Simulation summary

[MACE-MPA-0 (machine-learned potential)] BaPbTi2O6 [Pmm2, #25]: cell volume V = 140.3 Å³, number of atoms in the cell = 10, volume per atom = 14.03 Å³
[SCAN] rhombohedral vanadium sesquioxide: cell volume V (hexagonal axes, 30 atoms) = 300.0 Å³
[MACE-MPA-0 (machine-learned potential)] Al2PAs [R3m]: cell volume V (hexagonal axes, 12 atoms) = 263.2 Å³
[GFN1-xTB (tight binding)] rock-salt silver chloride [Fm-3m, #225]: cell volume V (8 atoms) = 173.7 Å³, volume per atom = 21.72 Å³
[r²SCAN] BaLaFeSnO6 [Pc, #7] (remark: not the ground state): cell volume V = 264.6 Å³, number of atoms in the cell = 20
[HSE] dihafnium nitride (Hf2N) [Pnnm, #58]: cell volume V (6 atoms) = 92.16 Å³
[r2SCAN+rVV10] Ga2GeSe [I-42d, #122]: cell volume V = 375.2 Å³, number of atoms in the cell = 16, volume per atom = 23.45 Å³
[GGA-PBE] W3Mo [P2/m]: cell volume V (4 atoms) = 64.12 Å³
[SevenNet-l3i5 (machine-learned potential)] Na2O [Pn-3m]: cell volume V = 130.2 Å³, number of atoms in the cell = 6
[GGA-PBE] K2EuSiSe5 [P21/c, #14]: cell volume V (Z = 4) = 1059 Å³
[GGA-PBE] PdCuSn8 [C222, #21]: cell volume V (20 atoms) = 494.3 Å³
[r²SCAN] kotulskite (palladium monotelluride) [P63/mmc, #194]: cell volume V = 87.04 Å³, number of formula units Z = 2
[HSE] Sc2SbS [R-3m]: cell volume V (hexagonal axes) = 252.8 Å³, number of formula units Z = 3, volume per atom = 21.07 Å³
[r²SCAN] PbZn19Sn2S19 [P3m1]: cell volume V = 845.4 Å³, number of formula units Z = 1
[SevenNet-0 (machine-learned potential)] Sc2GeSiO7 [Cm, #8]: cell volume V (22 atoms) = 271.4 Å³
[HSE06+D3] erbium monosilicide (ErSi) [Cmcm, #63]: cell volume V (8 atoms) = 158.8 Å³